DFT results

## Fe19Si12O48 (P-1)
r²SCAN+U results
volume of the unit cell: 870.6 Å³
number of atoms in the cell: 79